DFT results

| crystal | space group | case | theory | plasma energy in r2SCAN, with any correction for spin-orbit coupling [eV] |
|---|---|---|---|---|
| Ta2CN | P63/mmc | spin-orbit: if heavy | the bands' velocities (r2SCAN, with PBEsol's spin-orbit correction) | 4.46 |
| Zr<sub>2</sub>Pd<sub>3</sub>Hg | No. 99 | - | the bands' velocities (r2SCAN, with PBEsol's spin-orbit correction) | 3.56 |
| ScHf<sub>2</sub>N<sub>3</sub> | No. 164 | - | the bands' velocities (r2SCAN, with PBEsol's spin-orbit correction) | 7.07 |